Calculated properties

[r2SCAN+U+rVV10] K3Cu2Br2Cl5 (I4/mmm): net magnetic moment = 0.00 μB/atom
[r2SCAN+U+rVV10] CaCl8Co2Tl (P-1): net magnetic moment = 0.00 μB/atom
[r²SCAN] Al3Mn2Si2 (Cm): net magnetic moment = 0.00 μB/atom
[PBEsol] Ba2O12Os2PbSn (C2): net magnetic moment = 0.10 μB/atom
[r²SCAN] B2CrTa (Amm2): net magnetic moment = 0.00 μB/atom
[r²SCAN] MoNi4Ru (Cmcm): net magnetic moment = 0.09 μB/atom
[HSE06] CuNbPd2 (P4/mmm): net magnetic moment = 0.53 μB/atom
[r2SCAN+rVV10] half-Heusler CoSnTa: net magnetic moment = 0.00 μB/atom
[PBEsol] Cl6MnTi (R-3), +1.12% shear strain between [11-20] and [0001]: net magnetic moment = 0.62 μB/atom
[r²SCAN] Ge2PdY2 (C2/m): net magnetic moment = 0.11 μB/atom
[r2SCAN+U+rVV10] hexagonal perovskite caesium copper trichloride (P6122): net magnetic moment = 0.00 μB/atom
[r²SCAN] lutetium lithium fluoride (I41/amd): net magnetic moment = 0.00 μB/atom
[HISS] Mn2Te (Cmcm) (remark: not the ground state): net magnetic moment = 2.61 μB/atom
[r2SCAN-L] CoFe2Pd9 (P4/mmm): net magnetic moment = 0.97 μB/atom
[r²SCAN] Magnéli phase tetratitanium heptaoxide: net magnetic moment = 0.18 μB/atom
[r2SCAN+U] MoNa3O8Y3 (C2/m): net magnetic moment = 0.00 μB/atom
[r2SCANh] BaNbO6Ta (R3): net magnetic moment = 0.00 μB/atom
[PBEsol] CaCuFeGe2 (I-4m2) (remark: not the ground state): net magnetic moment = 0.41 μB/atom
[r²SCAN] AgCo3NbNi (R3m): net magnetic moment = 0.70 μB/atom
[WC] TmPtSb (F-43m): net magnetic moment = 0.52 μB/atom
[PBEsol] RuV, (110) thin film, about 8 Å thick, with Fe for the outermost Ru (remark: doubtful): net magnetic moment = 0.01 μB/atom
[r2SCAN+rVV10] CuPtS2 (Pmmm): net magnetic moment = 0.00 μB/atom
[r2SCAN+U] Br5ClCs2U (I4mm): net magnetic moment = 0.22 μB/atom
[r2SCAN+U] AtNiO6Tl (P312): net magnetic moment = 0.22 μB/atom